Crystal, Symmetry, Theory, Result
AuCdGaTe3, P1, r2SCAN+D4, conventional cell volume 188.6 Å³; number of atoms in the cell 6
In5PSb4, R3m, r2SCAN meta-GGA, unit cell volume (hexagonal axes) 997.5 Å³; number of formula units Z 3
RbTbO2, R-3m, r2SCANh, conventional cell volume (hexagonal axes) 206.6 Å³; number of atoms in the cell 12
HfTa2Sn3, C2/m, r2SCAN meta-GGA, cell volume V 2018 Å³; number of formula units Z 16